K4BeAs2 [R-3m] / r2SCAN+rVV10 / electron effective mass 0.30 electron masses
ordered Mo0.5W0.5O3 [Pma2] / r2SCAN (remark: doubtful) / electron effective mass 0.42 electron masses